tetragonal Y5SiS4 (I4/m) | r²SCAN | plasma frequency: 4.85 eV | rms electron group velocity at E_F: 7.70 ×10⁵ m/s | interconnect figure of merit ρλ: 16.7 ×10⁻¹⁶ Ω m² | smallest intraband plasma frequency: 4.62 eV | maximum Drude plasma frequency: 5.28 eV | ρλ along the most favorable axis: 14.3 ×10⁻¹⁶ Ω m²
corundum-type Ga2O3, fluorine substitutional on oxygen (F_O), defect formation energy minimized over growth conditions | r²SCAN with HSE06 band edges (remark: further charges may be stable) | ΔE_f(q = +1) with the Fermi energy at the VBM: -3.11 eV | ΔE_f(q = 0) with the Fermi energy at the VBM: 1.49 eV